When YbCd3O4 [Cmmm] is calculated with DFT-r2SCAN, the unit cell volume is 215.7 Å³ and the number of formula units Z is 2.

We ran r²SCAN+rVV10 on CsAgBr2 [Cmcm] and found that its unit cell volume (16 atoms) is 528.6 Å³ and its volume per atom is 33.04 Å³.

When Al3AsSb2 [P3m1] is calculated with DFT-PBEsol, the unit cell volume (6 atoms) is 162.8 Å³.

We ran r²SCAN+D3(BJ)-ATM on Ag2Se (silver(I) selenide) [Pnma] and found that its unit cell volume is 240.7 Å³ and its number of formula units Z is 4.

We ran r²SCAN+U+rVV10 on CsNiWCl6 [P312] and found that its unit cell volume (Z = 1) is 268.8 Å³.

When Mn2FeAsO8 [Immm] is calculated with r²SCAN+U, the unit cell volume (Z = 2) is 228.5 Å³.

We ran r²SCAN+rVV10 on ZrW2O8 [P-3m1] and found that its unit cell volume is 166.3 Å³ and its number of atoms in the cell is 11.

We ran PET-OMat-S (machine-learned potential) on RbLaO2 [R-3m] and found that its unit cell volume (hexagonal axes, 12 atoms) is 242.0 Å³ and its volume per atom is 20.17 Å³.

We ran DFT-r2SCAN on La2Th3O [C2/m] and found that its unit cell volume is 345.1 Å³ and its number of formula units Z is 2.

We ran DFT-PBE on TiNiSb [F-43m] and found that its unit cell volume (12 atoms) is 210.8 Å³ and its volume per atom is 17.57 Å³.

When Tl2BiSbTe4 [C2/m] is calculated with PET-OMat-S (machine-learned potential), the unit cell volume is 573.8 Å³, the number of atoms in the cell is 16 and the volume per atom is 35.86 Å³.

We ran DFT-r2SCAN on La2InGa2 [Immm] and found that its unit cell volume (Z = 2) is 263.0 Å³.

We ran MACE-MPA-0 (machine-learned potential) on cubic indium germanate and found that its unit cell volume is 961.4 Å³ and its number of formula units Z is 8.

When CaMgTl2I6 [Pm] is calculated with r²SCAN+rVV10, the unit cell volume is 388.5 Å³ and the number of atoms in the cell is 10.

We ran DFT-r2SCAN on HfZrTi2O8 [P-42m] and found that its unit cell volume is 125.9 Å³, its number of formula units Z is 1 and its volume per atom is 10.49 Å³.

We ran r²SCAN+rVV10 on La4Sb3Te [Pmmm] and found that its unit cell volume (Z = 1) is 276.3 Å³.